Task: estimate the r²SCAN result for orthorhombic LiNdP4N8 (space group Pnma) (for T = 300 K).
Answer: cubic-to-harmonic force ratio in percent at classical thermal displacements 12, percent 4-phonon contribution to τ⁻¹ of heat-carrying phonons 4 and tunnelling contribution as a percentage of thermal conductivity 6

Q: What does r²SCAN give for rhombohedral aluminum monoxycarbide (Al2CO) (space group R-3m) (for T = 300 K)?
A: The cubic-to-harmonic force ratio in percent at classical thermal displacements is 12, the percent 4-phonon contribution to τ⁻¹ of heat-carrying phonons is 7 and the tunnelling contribution as a percentage of thermal conductivity is 3.

Q: What does r2SCAN+rVV10 give for CdBeTe2 (space group Pna21) (at 600 K)?
A: The cubic-to-harmonic force ratio in percent at classical thermal displacements is 29, the percent 4-phonon contribution to τ⁻¹ of heat-carrying phonons is 18 and the tunnelling contribution as a percentage of thermal conductivity is 5.

Task: estimate the r2SCAN+rVV10 result for tetragonal magnesium indium sulfide (MgIn2S4) (space group I-42m) (for T = 300 K).
Answer: cubic-to-harmonic force ratio in percent at classical thermal displacements 20, percent 4-phonon contribution to τ⁻¹ of heat-carrying phonons 10 and tunnelling contribution as a percentage of thermal conductivity 1